Computed values

Hf5Ir3 (space group P63/mcm) was studied in DFT-r2SCAN, where its permittivity at 633 nm (ε1) equals 2.6 and its permittivity at 633 nm (ε2) equals 29.
orthorhombic Ba-Mg-Au compound BaMg10Au2 (space group Fmmm, #69) was studied in DFT-r2SCAN, where its permittivity at 633 nm (ε1) equals -19 and its permittivity at 633 nm (ε2) equals 15.
Within DFT-r2SCAN, tetragonal Mg-Rh-Sn compound MgRhSn (space group P4/nmm, #129) is found to have a permittivity at 633 nm (ε1) of -0.32 and a permittivity at 633 nm (ε2) of 18.
hexagonal titanium gold arsenide Ti6AuAs2 (space group P-62m, #189) was studied in DFT-r2SCAN, where its permittivity at 633 nm (ε1) equals -3.2 and its permittivity at 633 nm (ε2) equals 22.
Within DFT-r2SCAN, Ir5Pd (space group Cmmm) is found to have a permittivity at 633 nm (ε1) of -30 and a permittivity at 633 nm (ε2) of 38.
orthorhombic Mg-Ru-Cu-Ga compound MgRuCuGa (space group Pmmm, #47) was studied in DFT-r2SCAN, where its permittivity at 633 nm (ε1) equals -0.76 and its permittivity at 633 nm (ε2) equals 9.0.
Within DFT-r2SCAN, tetragonal Ta-V-Mo compound TaVMo6 (space group P4/mmm, #123) is found to have a permittivity at 633 nm (ε1) of -0.21 and a permittivity at 633 nm (ε2) of 29.
orthorhombic Ho-Ni-In compound Ho2Ni2In (space group Cmmm, #65) was studied in DFT-r2SCAN, where its permittivity at 633 nm (ε1) equals -6.3 and its permittivity at 633 nm (ε2) equals 16.
tetragonal NaRh2GeAs (space group I4mm, #107) was studied in DFT-r2SCAN, where its permittivity at 633 nm (ε1) equals 8.1 and its permittivity at 633 nm (ε2) equals 16.
Within DFT-r2SCAN, PdCuAuGa (space group Pmmm) is found to have a permittivity at 633 nm (ε1) of -4.9 and a permittivity at 633 nm (ε2) of 15.
Within DFT-r2SCAN, tetragonal Sc-Pd-In compound ScPd4In3 (space group I4/mmm, #139) is found to have a permittivity at 633 nm (ε1) of -3.0 and a permittivity at 633 nm (ε2) of 15.
Within DFT-r2SCAN, Nb13Rh3 (space group Amm2) is found to have a permittivity at 633 nm (ε1) of -12 and a permittivity at 633 nm (ε2) of 32.
Within DFT-r2SCAN, tetragonal Ca-Cu-Au-Al compound Ca2CuAu3Al4 (space group P-4m2, #115) is found to have a permittivity at 633 nm (ε1) of -13 and a permittivity at 633 nm (ε2) of 13.
Within DFT-r2SCAN, tetragonal Ba-Mg-Ag-Sn compound Ba2Mg4AgSn3 (space group P-4m2, #115) is found to have a permittivity at 633 nm (ε1) of 5.4 and a permittivity at 633 nm (ε2) of 15.
Within DFT-r2SCAN, CaLa5Pt6 (space group Immm) is found to have a permittivity at 633 nm (ε1) of 4.6 and a permittivity at 633 nm (ε2) of 18.
La4RuPt (space group C2/c) was studied in DFT-r2SCAN, where its permittivity at 633 nm (ε1) equals 3.5 and its permittivity at 633 nm (ε2) equals 15.
Within DFT-r2SCAN, tetragonal Ti-Mn-Al compound Ti4Mn5Al (space group P4/mmm, #123) is found to have a permittivity at 633 nm (ε1) of 2.3 and a permittivity at 633 nm (ε2) of 15.
Within r²SCAN+rVV10, monoclinic barium strontium yttrium sulfide Ba2SrYS4 (space group P2/m, #10) is found to have a permittivity at 633 nm (ε1) of 2.2 and a permittivity at 633 nm (ε2) of 0.32.
monoclinic Ta-W-Mo compound Ta2WMo8 (space group C2/m, #12) was studied in DFT-r2SCAN, where its permittivity at 633 nm (ε1) equals -1.0 and its permittivity at 633 nm (ε2) equals 29.
YCu6O8 (space group Fm-3m) was studied in DFT-r2SCAN, where its permittivity at 633 nm (ε1) equals 2.5 and its permittivity at 633 nm (ε2) equals 5.1.
orthorhombic titanium tungsten boride TiWB4 (space group Immm, #71) was studied in DFT-r2SCAN, where its permittivity at 633 nm (ε1) equals -15 and its permittivity at 633 nm (ε2) equals 21.
Within DFT-r2SCAN, ThAsSe (space group P4/nmm) is found to have a permittivity at 633 nm (ε1) of 5.0 and a permittivity at 633 nm (ε2) of 4.0.
orthorhombic titanium chromium boride TiCrB4 (space group Immm, #71) was studied in DFT-r2SCAN, where its permittivity at 633 nm (ε1) equals -1.1 and its permittivity at 633 nm (ε2) equals 22.
Heusler Co2TiGa was studied in DFT-r2SCAN, where its permittivity at 633 nm (ε1) equals 16 and its permittivity at 633 nm (ε2) equals 21.
orthorhombic Zr-Cu-Zn compound Zr3Cu4Zn4 (space group Immm, #71) was studied in DFT-r2SCAN, where its permittivity at 633 nm (ε1) equals -9.4 and its permittivity at 633 nm (ε2) equals 20.
Within DFT-r2SCAN, orthorhombic Y-Au-Zn compound Y2Au5Zn5 (space group Pmmm, #47) is found to have a permittivity at 633 nm (ε1) of -9.3 and a permittivity at 633 nm (ε2) of 9.5.
Within DFT-r2SCAN, Pd7Pt2 (space group P-31m) is found to have a permittivity at 633 nm (ε1) of -19 and a permittivity at 633 nm (ε2) of 19.
TiTa2Ru (space group I4/mmm) was studied in DFT-r2SCAN, where its permittivity at 633 nm (ε1) equals 3.0 and its permittivity at 633 nm (ε2) equals 24.
Within DFT-r2SCAN, orthorhombic CeAsSe (space group Pnma, #62) is found to have a permittivity at 633 nm (ε1) of 16 and a permittivity at 633 nm (ε2) of 7.7.
tetragonal praseodymium nickel antimonide PrNi2Sb2 (space group P4/nmm, #129) was studied in DFT-r2SCAN, where its permittivity at 633 nm (ε1) equals 0.14 and its permittivity at 633 nm (ε2) equals 19.
orthorhombic copper arsenide Cu5As (space group Cmmm, #65) was studied in DFT-r2SCAN, where its permittivity at 633 nm (ε1) equals -6.7 and its permittivity at 633 nm (ε2) equals 13.
tetragonal Y-Sc-Cu compound Y2ScCu (space group P4mm, #99) was studied in DFT-r2SCAN, where its permittivity at 633 nm (ε1) equals -3.4 and its permittivity at 633 nm (ε2) equals 13.